{"formula": "Pu2C3-type thorium sesquicarbide", "xc": "r2SCAN", "conventional cell volume [Å³]": 629.2, "number of formula units Z": 8, "volume per atom [Å³]": 15.73}
{"formula": "CuFe2IO6", "sg": "R3", "xc": "HSE06", "cell volume (hexagonal axes, 30 atoms) [Å³]": 351.7}
{"formula": "RaIrPtSe6", "sg": "P312", "xc": "rMS-RPBEl", "conventional cell volume (9 atoms) [Å³]": 271.0}
{"formula": "CsNaLiF3", "sg": "I4mm", "xc": "PET-MAD-S 1.6 (machine-learned potential)", "unit cell volume [Å³]": 183.4, "number of formula units Z": 2, "volume per atom [Å³]": 15.28}
{"formula": "Na3VH6", "sg": "R-3", "xc": "r2SCAN", "cell volume (hexagonal axes, 30 atoms) [Å³]": 351.7}
{"formula": "ordered KCl0.5Br0.5", "sg": "R-3m", "xc": "PBEsol", "unit cell volume (hexagonal axes, 12 atoms) [Å³]": 393.2}
{"formula": "Nb4TiMo3", "sg": "P4/mmm", "xc": "PET-MAD-S 1.6 (machine-learned potential)", "unit cell volume [Å³]": 137.0, "number of formula units Z": 1}
{"formula": "Na2C3O2", "sg": "C2/c", "xc": "r2SCAN", "volume of the unit cell (28 atoms) [Å³]": 373.2}
{"formula": "Fe6CoNi", "sg": "P4/mmm", "xc": "EAM (force field)", "unit cell volume (8 atoms) [Å³]": 92.79}
{"formula": "MoCrSi2", "sg": "P21", "xc": "CHGNet 0.3.0 (machine-learned potential)", "cell volume V (8 atoms) [Å³]": 107.3}
{"formula": "CmZn3As3", "sg": "R-3", "xc": "r2SCAN", "unit cell volume (hexagonal axes) [Å³]": 912.2, "number of atoms in the cell": 42}
{"formula": "Au2AsPSe8", "sg": "P1", "xc": "optB88-vdW", "unit cell volume [Å³]": 354.8, "number of formula units Z": 1}
{"formula": "Mn3Cr3Fe5Si5", "sg": "R3m", "xc": "MACE-MPA-0 (machine-learned potential)", "unit cell volume (hexagonal axes, Z = 3) [Å³]": 535.3, "volume per atom [Å³]": 11.15}
{"formula": "CaCeBi2O6", "sg": "P-1", "xc": "r2SCAN", "conventional cell volume [Å³]": 321.0, "number of formula units Z": 2}
{"formula": "La2AgAl7", "sg": "P-4m2", "xc": "PBEsol", "unit-cell volume (10 atoms) [Å³]": 206.1}
{"formula": "BaMg2(PO4)2", "sg": "R-3", "xc": "r2SCAN", "volume of the unit cell (hexagonal axes) [Å³]": 471.1, "number of formula units Z": 3}